Compound & Symmetry & Method & Remark & Net moment per formula unit [μB] \\
\hline
MnCo3 & P-6m2 & rVV10 & doubtful & 3.15 \\
Sc2W5Be4C9 & R-3m & r2SCAN & - & 0.00 \\
CsAg2Bi & R-3m & r2SCAN+rVV10 & - & 0.00 \\
V7CrGa4N4 & Pm & r2SCAN & the magnetic order is undecided & 0.00 \\
USb (uranium antimonide) & Fm-3m & r2SCAN & another spin order may be lower & 2.89 \\
AgMnAsO4 & P-1 & PBE+U & - & 0.00 \\
Co3RuAg6Cu6 & Pm & r2SCAN & another spin order may be lower & 6.68 \\
RbFeTi3O8 & Cm & PBE+U & - & 0.00 \\
wurtzite aluminum nitride & - & r2SCANh & - & 0.00 \\
Mn3Ga2Al2 & C2/m & r2SCAN & other calculations of this phase find no net moment & 8.48 \\
Heusler Ni2MnSn & Fm-3m & MS2 & in its own antiferromagnetic order & 0.00 \\
Rb3PdO2 & Pnnm & r2SCAN & - & 0.00 \\
Fe9Pt2Co & P4/mmm & PBEsol & another spin order may be lower & 27.01 \\
K2CrZr2S6 & C2/m & r2SCAN & - & 0.00 \\
BaV3O8 & P2_1/m & r2SCAN+U+rVV10 & - & 0.00 \\
Re2Sb4O13 & P-1 & r2SCAN+rVV10 & - & 0.00 \\
NaPb4Se5 & Immm & r2SCAN+rVV10 & - & 0.00 \\
LiCrS2 & C2/m & PBEsol & - & 0.00 \\
Li3Co2H9 & P-3m1 & r2SCAN & - & 0.00 \\
HfAsSe & P4/nmm & r2SCAN+rVV10 & - & 0.00 \\
WV2S2Se4 & P3m1 & HSE06+D3(BJ) & other calculations of this phase find no net moment & 2.00 \\
SrCo2O3 & Cmmm & HSE06 & doubtful; another spin order may be lower & 2.00 \\
Ce3EuErN5 & P2_1/m & r2SCAN & 4f moments left out; the magnetic order is undecided & 8.47 \\
Mn3Co4Ga & I4/mmm & r2SCAN & - & 12.15 \\